r2SCAN+rVV10 shifted to the HSE06 gap gives Cs2PbPdCl6 (space group Fm-3m) a direct optical absorption coefficient α at λ = 589 nm of 43 per μm and an ideal solar cell efficiency for a 0.5 μm thick absorber with direct absorption only of 29.4 %.